Q: What does r2SCAN give for Ba8In (I4/mmm)?
A: The volume scaling exponent of the magnetic moment is 0.64 and the modulus of hydrostatic compression is 9.0 GPa.

Task: estimate the r2SCAN with HSE06 band edges result for an O vacancy (V_O) in Ta2O5 (tantala) (Cm) (2a position (0.32, 0, 0.16), optimal growth conditions for forming this defect) (remark: further charges may be stable).
Answer: defect formation energy ΔH_D,q (q = +2, E_F = E_V) -5.15 eV and defect formation energy ΔH_D,q (q = 0, E_F = E_V) 2.49 eV

Q: What does r2SCAN give for CaMg5Cu2 (Immm)?
A: The volume is 21.6 Å3/atom.

Task: estimate the r2SCAN result for Hf3Cu2Al7 (R-3m).
Answer: shear modulus G 91.7 GPa, modulus of elasticity 223 GPa, negative ratio of transverse to axial strain 0.21, ρ_calc 7.34 g/cm^3, modulus of hydrostatic compression 130 GPa and elastic anisotropy (universal index) 0.01

Task: estimate the rVV10 result for CH4N2S (thiourea) (P21/c) (at 4 gigapascals) (remark: doubtful).
Answer: hole conductivity effective mass (directional harmonic mean) 1.916 m₀

Task: estimate the optB86b-vdW result for Zr3Ru3Ir3AlIn2 (Imm2) (remark: doubtful: it includes the strain energy of another functional's geometry).
Answer: formation energy -0.67 eV per atom

Task: estimate the r2SCAN result for a crystalline Ru3Mo/a-Al2O3 stack, with 2 interfacial O atoms per nm² (remark: a learned potential made the glass; this method failed its lab check).
Answer: effective workfunction Φ_eff 4.690 eV

Task: estimate the r2SCAN result for Ga4TiO8 (C2/m) (T/K = 600).
Answer: cubic anharmonicity of the forces at classical thermal amplitudes as a percentage of the harmonic term 21, percent 4-phonon contribution to τ⁻¹ of heat-carrying phonons 17 and wave-like tunneling share of κ_L in percent 17

Task: estimate the rSCAN result for KBa2O6I (R-3) (+1.6% uniaxial strain along [11-20]) (remark: doubtful: the cells may differ in a second way, such as a distortion that only some of them made, so their differences needn't come from the stated change).
Answer: theoretical energy band gap 3.58 eV

Task: estimate the r2SCAN result for PdCuAu (I4mm).
Answer: modulus of the copper nuclear quadrupole coupling e²Qq/h 2.37 MHz and highest NQR transition frequency for Cu 1.18 MHz

Q: What does r2SCAN+rVV10 give for Y4Sb3S (Cmmm)?
A: The perceptual lightness L* is 66, the color coordinate a* is 0.00, the b* coordinate in CIELAB colour space is 0.00 and the CIELAB chroma C* is 0.00.

Q: What does r2SCAN give for LuMoO4Cl (P-1)?
A: The stiffness matrix element C11 is 108 GPa, the stiffness matrix element C12 is 76.6 GPa, the stiffness matrix element C13 is 43.4 GPa, the stiffness matrix element C22 is 140 GPa, the stiffness matrix element C23 is 47.3 GPa and the stiffness matrix element C33 is 112 GPa.

Task: estimate the r2SCAN+rVV10 result for TlScSe4 (P4/nbm).
Answer: E_above_hull 38 meV/atom, cohesion energy 3.83 eV per atom, ρ_calc 6.33 g/cm^3 and ΔE_f with SOC -0.907 eV per atom

Q: What does r2SCAN+U shifted to the HSE06 gap give for SnMo(PO4)2 (C2/m)?
A: The theoretical offset of the absorption onset above the band gap is 0.36 eV, the direct absorption onset at α = 10 μm⁻¹ is 3.89 eV, the coefficient of direct absorption for 589 nm light is 0.23 per μm and the theoretical maximum power conversion efficiency of a 0.5 μm thick solar cell from direct absorption is 9.0 %.

Q: What does PET-OMat-S (machine-learned potential) give for Gd3RbTl2S6 (C2/m)?
A: The formation energy is -1.63 eV per atom.

Q: What does r2SCAN+rVV10 give for Na2CdBr4 (Cmmm)?
A: The theoretical smallest direct gap is 3.75 eV.

Task: estimate the r2SCAN result for LiDySn (P63mc).
Answer: average interband ε₂ between 800 and 2500 nm 15

Q: What does HSE06 give for CsYSe4 (P4/nbm)?
A: The theoretical energy band gap is 1.28 eV.

Q: What does r2SCAN give for CoNi2Rh (Ama2)?
A: The magnetic moment per atom is 1.15 μB per atom.

Q: What does r2SCAN with hybrid band edges give for amorphous Si1O0.8N0.8 on 4H-SiC (remark: a learned potential made the glass; this method failed a lab check: barrier for electrons)?
A: The ΔE_c (Si1O0.8N0.8 relative to 4H-SiC) is 2.36 eV.

Q: What does r2SCAN give for Zn substituting for Co in RuFeCoGa (F-43m) (12.5% Zn)?
A: The electronic DOS in a window of about ±0.4 eV centered on the Fermi energy is 0.452 states/eV per atom, the near-E_F spin polarization is -13.22 %, the total spin magnetic moment of the cell is 36.48 μ_B and the maximum site-projected spin moment is 3.059 μ_B.

Q: What does r2SCAN give for V2Ni3Pd2 (C2/m)?
A: The V 3d PDOS at E_F (states/eV/V atom) is 0.94, the Ni 3d PDOS at E_F (states/eV/Ni atom) is 0.58 and the Pd 4d PDOS at E_F (states/eV/Pd atom) is 0.22.

Task: estimate the r2SCAN+U result for Bi2MnSnO6 (R3).
Answer: E_above_hull 38 meV/atom, ρ_calc 8.19 g/cm^3 and ΔE_f with SOC -1.565 eV per atom

Task: estimate the r2SCAN result for Y3Sc4Se8 (C2/m).
Answer: NN Sc–Se separation 2.74 Å and NN Y–Se separation 2.79 Å

Q: What does r2SCAN+rVV10 give for BaInBi3 (Pmn21)?
A: The per-atom electron population of the occupied Ba(5p) states is 6.0, the DOS-weighted average of E − E_F over occupied Ba 5p states is -14.46 eV, the per-atom electron population of the occupied In(5s) states is 1.3, the DOS-weighted average of E − E_F over occupied In 5s states is -5.51 eV, the per-atom electron population of the occupied In(5p) states is 2.0 and the per-atom electron population of the occupied Bi(6s) states is 1.8.

Task: estimate the r2SCAN result for a random substitutional alloy of Ti0.75Ta2.25Ge (I-4).
Answer: mixing enthalpy ΔH_mix -11.2 meV/atom, interaction parameter of mixing Ω_mix -0.079 eV per shared site, total spin moment per atom 0.00 μB per atom, ρ_calc 12.52 g/cm^3 and deviation from Vegard's law, (V − V_Vegard)/V_Vegard -0.3 %

Task: estimate the r2SCAN result for In2AsP(001) with an YCu5 overlayer.
Answer: specific interface energy γ_i -0.12 J/m^2

Q: What does HSE06 give for a Zn–vacancy defect pair (Zn_Ga–V_In) in InGaZnO4 (IGZO) (P2/m) (modeled as an ordered alloy) (remark: Zn_Ga–v_In(0) can rearrange into a lower defect; the host may rearrange around Zn_Ga–v_In(0); Zn_Ga–v_In can rearrange into a lower defect)?
A: The total magnetic moment in charge state 0 is 2 μ_B.

Q: What does r2SCAN+rVV10 give for ordered YTe0.2Se0.8 (C2/m)?
A: The theoretical energy band gap is 0.00 eV.

Task: estimate the r2SCAN result for La2GaAl3 (Fmmm).
Answer: V_zz(Ga) 1.56 ×10²¹ V/m², quadrupole asymmetry parameter for gallium 0.12, modulus of the gallium nuclear quadrupole coupling e²Qq/h 6.45 MHz and highest NQR transition frequency for Ga 3.23 MHz

Task: estimate the r2SCAN result for α-zinc pyrovanadate (C2/c).
Answer: ρ_calc 3.95 g/cm^3, ΔE vs. competing phases -20 meV/atom and cohesion energy 5.15 eV per atom

Q: What does r2SCAN give for MgHfRhGa (F-43m) (remark: metallic, and in good metals electrons carry most of the heat)?
A: The Pugh ratio (K/G) is 3.15, the compressional wave velocity is 4.45 km s⁻¹, the transverse sound velocity is 2.10 km s⁻¹, the average elastic wave velocity v_m is 2.36 km s⁻¹, the θ_D is 275 K and the κ_ph,min is 0.74 W/(m·K).